DFT results

ordered Ga0.75Al0.25P (space group No. 121) | HSE06 hybrid DFT | N_v*K* for holes (HSE06) 2.2 | smallest principal hole effective mass (HSE06) 0.55 m_e | m_h* in the heaviest direction (HSE06) 0.57 m_e | minimum same-k energy spacing between the topmost valence band and the next near the valence band maximum in HSE06 0.01 eV | assured hole Fermi surface complexity factor (HSE06) 2.2 | assured DOS mass m_d* for holes from HSE06 0.96 m_e
Hg3V2O6 (space group C2/m) | HSE06 hybrid DFT | N_v*K* for holes (HSE06) 3.2 | smallest principal hole effective mass (HSE06) 0.58 m_e | m_h* in the heaviest direction (HSE06) 7.04 m_e | minimum same-k energy spacing between the topmost valence band and the next near the valence band maximum in HSE06 1.73 eV | assured hole Fermi surface complexity factor (HSE06) 3.2 | assured DOS mass m_d* for holes from HSE06 1.81 m_e